First-principles data

Q: What does PET-MAD-S 1.6+D3(BJ) (machine-learned potential) give for CaS3Zr (space group R32)?
A: The conventional cell volume (hexagonal axes, 30 atoms) is 705.2 Å³ and the volume per atom is 23.51 Å³.

Q: What does HSE06 give for AuCuZn4 (space group C2/m)?
A: The unit-cell volume is 174.8 Å³ and the number of atoms in the cell is 12.